According to DFT (PBE), hexagonal cadmium telluride (CdTe) in P63/mmc has a volume of the conventional unit cell of 116.6 Å³, a number of atoms in the cell of 4 and a volume per atom of 29.16 Å³.
At the WC level, NaAg3ZrSe4 in P-43m shows a volume of the unit cell (Z = 1) of 248.2 Å³ and a volume per atom of 27.58 Å³.
According to r2SCAN+rVV10, monoclinic AsBaS3 in P21/c has a unit cell volume (Z = 4) of 543.6 Å³.
At the GFN1-xTB (tight binding) level, hexagonal MoNbSe4 in P-6m2 shows a unit cell volume of 112.6 Å³ and a number of atoms in the cell of 6.